Computed values

Task: estimate the r²SCAN result for rhombohedral ZnHfO3 in R-3c.
Answer: distance to the next valence band 0.00 eV

Q: What does r2SCAN shifted to the HSE06 gap+SOC give for BiAlGeO5 in C2/c?
A: The refractive index at 589 nm (at 21° from a) is 2.13, the refractive index at 589 nm (at 44° from c) is 2.19 and the refractive index at 589 nm (along b) is 2.19.

Q: What does r2SCAN+U give for trigonal FeGaIrO6 in P-31c (absolute temperature 600 K)?
A: The frequency below which heat is carried (50%) is 69 cm-1 and the frequency below which heat is carried (90%) is 208 cm-1.

Q: What does HSE06+SOC give for hole transport in tetragonal YScN2 in P4/mmm?
A: The Seebeck coefficient at 600 K (doping 1e+18 per cm³) is 595 μV/K, the Seebeck coefficient at 600 K (doping 1e+19 per cm³) is 398 μV/K, the Seebeck coefficient at 600 K (doping 1e+20 per cm³) is 215 μV/K and the Seebeck coefficient at 600 K (doping 1e+21 per cm³) is 80 μV/K.

Q: What does LDA give for tetragonal W4CuGa in I422?
A: The density of states within about 0.2 eV of the Fermi level is 0.596 states/eV per atom.

Task: estimate the r2SCAN+U+rVV10 result for triclinic Fe(O2)F2 in P-1.
Answer: nearest neighbours (O–O) 1.21 Å and nearest neighbours (Fe–F) 2.01 Å

Task: estimate the r²SCAN result for tetragonal CuAu9In2 in P4/mmm.
Answer: mean Bader basin volume (Cu) 11.7 Å³, mean Bader basin volume (Au) 18.8 Å³ and mean Bader basin volume (In) 15.3 Å³

Task: estimate the GW (G₀W₀@PBE) result for cubic K2LiRhF6 in Fm-3m.
Answer: computed band gap 5.56 eV